Simulation summary

When stannic selenate (No. 15) is calculated with r²SCAN+rVV10, the chain binding energy is 158 meV/Å.

We ran r²SCAN+rVV10 on SnH2I2 (No. 12) and found that its hole effective mass along b is 0.54 m0, its hole effective mass at 7° from [10−1] is 0.62 m0 and its hole effective mass at 7° from [101] is 1.7 m0.

We ran Boltzmann equation in r²SCAN+U, with K's mass set to 132.9 on CuGdKO3 (No. 12) (temperature: 300, mass of: K, mass: 132.9) and found that its mean relative phonon linewidth at 300 K (BTE, r2SCAN+U, one element's mass changed) is 2.16 %, its fraction of κ_L due to wave-like tunneling at 300 K from the r2SCAN+U Boltzmann transport equation with one element's atomic mass altered is 5.74 %, its 4ph share of the total scattering rate of heat-carrying phonons at 300 K (r2SCAN+U phonon BTE, mass substitution on one element) is 8.4 % and its mean free path above which phonons carry half of the heat at 300 K (Boltzmann transport equation, r²SCAN+U, altered mass for one element) is 29.8 nm.

We ran GW (G0W0 from r²SCAN) on half-Heusler BiNiDy and found that its Z_VBM is 0.77 and its quasiparticle weight at the conduction band minimum is 0.71.

When Zr4CSe5 (No. 12) is calculated with HSE06 hybrid DFT, the theoretical VBM–CBM gap is 0.00 eV.

We ran r2SCAN meta-GGA on Rh2RuGe4 (No. 12) and found that its enthalpy of formation is -0.34 eV/atom.

We ran r2SCAN meta-GGA on GaTaCo2 (No. 225) and found that its absolute local spin moment on Co including SOC is 1.16 μ_B and its spin contribution to the total magnetic moment with SOC is 2.00 μB per formula unit.

We ran r2SCAN meta-GGA on Tb2S3 (Pnma) (remark: without LO-TO splitting) and found that its highest-frequency Γ mode without LO–TO splitting is 347 cm⁻¹.

We ran r2SCAN meta-GGA on V_Si-mediated As_Si diffusion in 3C-carborundum (q = 0, unpaired electrons: 1) (remark: this method missed its lab check) and found that its barrier to long-range migration in 3D is 4.34 eV.

We ran HSE06 hybrid DFT on ordered Na0.5Li1.5Si3 (No. 62) and found that its theoretical smallest valence-to-conduction band separation at the same k-point is 0.64 eV and its theoretical energy gap including spin-orbit interaction is 0.47 eV.

We ran r²SCAN, intrinsic part, bands filled at 300 K on Hf2NbC3 (P-3m1) and found that its r2SCAN spin Hall conductivity with spin polarization parallel to the spin current is 23 ħ/e S/cm and its spin-Hall conductivity (SHC) at the r²SCAN level is -108 ħ/e S/cm.

We ran r2SCAN meta-GGA on ZnGeN2 (I-42d) (remark: signs depend on the cell's orientation) and found that its r63 (electronic contribution) is -0.71 pm/V and its r41 (electronic contribution) is -0.70 pm/V.

We ran r²SCAN+rVV10 on Sn3Bi2Te6 (No. 166) and found that its ⟨q_Bader⟩(Bi) is 0.75 e, its ⟨q_Bader⟩(Sn) is 0.70 e and its ⟨q_Bader⟩(Te) is -0.60 e.

We ran r2SCAN meta-GGA on Ni3YP3 (No. 139) and found that its mean atomic volume is 14.5 Å3/atom.

We ran r2SCAN meta-GGA on Be2AgTlF6 (No. 15) and found that its theoretical VBM–CBM gap is 4.07 eV.

When strontium pyroniobate (No. 36) is calculated with r2SCAN meta-GGA, the static dielectric constant κ is 48.7. As measured, Sr2Nb2O7 (Cmc21) has a static permittivity of 42 (at 100 kHz).

We ran LMBJ on CaN6 (No. 70) (-3.6% biaxial strain in the (100) plane) (remark: doubtful) and found that its directional harmonic mean hole mass ⟨1/m_h*⟩⁻¹ is 3.506 m0.

We ran r²SCAN with HSE06 band edges on Dy on Li's site in K2LiAlH6 (R-3m) and found that its 0–0 transition energy for hole capture starting from charge state +1 is 2.15 eV, its reorganisation energy λ for hole capture by a centre of charge +1 is 1.03 eV, its average phonon energy for hole capture in charge state +1 is 86 meV, its classical NMP hole-capture barrier (initial charge state +1) is 0.31 eV, its emission maximum assuming radiative hole capture by a center of charge +1 is 1.12 eV and its free-to-bound emission linewidth at 300 K (hole capture in charge state +1) is 0.72 eV.

We ran r2SCAN meta-GGA on PdAu5In2 (Pbam) and found that its bulk resistivity times mean free path along the axis where the product is largest is 10.6 ×10⁻¹⁶ Ω m².

We ran HSE06 hybrid DFT on Tl3PmTb2S6 (C2/m) (remark: 4f levels left out) and found that its theoretical VBM–CBM gap is 2.22 eV.

When TiMgCu2S4 (No. 121) is calculated with r²SCAN shifted to the HSE06 gap, the n_∞ is 2.76, the electronic contribution to the dielectric constant is 7.61, the refractive index n (λ = 589 nm) is 3.33, the static electronic birefringence is 0.241, the refractive-index anisotropy at 589 nm is 0.523 and the threshold energy for direct absorption of 1 per micrometer is 2.04 eV.

When In3Cr2Cl9 (P63/mmc) is calculated with r²SCAN+U+rVV10, the energy above the convex hull is 14 meV per atom and the D_calc is 3.66 g/cc.

We ran r²SCAN+rVV10 on TlRbSiTe2S (No. 12) and found that its ⟨q_Bader⟩(Rb) is 0.81 e, its ⟨q_Bader⟩(Tl) is 0.45 e, its ⟨q_Bader⟩(Si) is 1.70 e, its ⟨q_Bader⟩(Te) is -0.77 e and its ⟨q_Bader⟩(S) is -1.41 e.

We ran r²SCAN+rVV10 on WSi2N4 on WTe2 and found that its E_bind is 19.2 meV/Å^2, its interlayer distance is 3.62 Å and its interface dipole potential step is -0.136 eV.

We ran r2SCAN meta-GGA on Sn4La3 (No. 63) and found that its second-largest principal plasma energy ħω_p as a fraction of the largest is 0.99, its total solar absorptance of a smooth, flat surface is 47 %, its daylight transmittance at a film thickness of 10 nm is 24 %, its negative of the ratio of the real to the imaginary part of the permittivity at 633 nm is 0.00, its reflectance at 633 nm is 52 % and its reflectance contrast between polarisations at 633 nm is 5 points.

When the Co2B(101) [I4/mcm]/Sb2Se3(100) [Pnma] interface is calculated with r²SCAN+rVV10, the shortest nearest-neighbor distance across the interface is 2.18 Å and the interfacial dipole energy is 0.20 eV.

When ordered CoCl0.5I2.5 (No. 38) is calculated with r²SCAN+rVV10, the directional harmonic mean hole mass ⟨1/m_h*⟩⁻¹ is 1.237 m0.

We ran r²SCAN+rVV10 on TiN(001) on Sr-ended SrZrO3(010) (orthorhombic perovskite structure) (remark: this method failed a lab check: a work of adhesion's change between two substrates) and found that its separation work is 0.96 J/m2, its work of adhesion (limited to the metal's work of cohesion) is 0.96 J/m2 and its equilibrium contact angle is 117 °.

We ran r2SCAN meta-GGA on PdNi3Ti2ZrAs4 (No. 6) and found that its Zr 4d projected DOS at the Fermi level (states/eV per Zr atom) is 0.24, its Ti 3d projected DOS at the Fermi level (states/eV per Ti atom) is 0.45, its Ni 3d projected DOS at the Fermi level (states/eV per Ni atom) is 0.19, its Pd 4d projected DOS at the Fermi level (states/eV per Pd atom) is 0.077, its As 4s projected DOS at the Fermi level (states/eV per As atom) is 0.005 and its As 4p projected DOS at the Fermi level (states/eV per As atom) is 0.072.

When V3MoCr2 (P4/mmm) is calculated with r2SCAN meta-GGA, the R at λ = 450 nm is 58 %, the R at λ = 550 nm is 59 %, the R at λ = 633 nm is 58 % and the R at λ = 650 nm is 58 %.

When AlTl2AgF6 (No. 225) is calculated with WC (remark: doubtful: it includes the strain energy of another functional's geometry), the enthalpy of formation is -2.38 eV/atom.

When F_O in indium(III) nitrate (No. 9) (site 4a at 0.04 0.33 0.81) is calculated with DD-RSH-CAM, the (+1/0) thermodynamic transition level above the valence band edge is 3.80 eV, the (+1/0) thermodynamic transition level below the conduction band edge is 5.31 eV, the (0/−1) thermodynamic transition level above the valence band edge is 5.10 eV and the (0/−1) thermodynamic transition level below the conduction band edge is 4.01 eV.